DFT results

## RuMgLa₂O₆ (space group R-3), B interstitial defect
r²SCAN results
binding energy of an extra boron atom to the host lattice: -0.53 eV
lattice volume expansion due to a single boron interstitial: 17.6 Å3
net cell magnetic moment change ΔM for one added B atom: -3 Bohr magnetons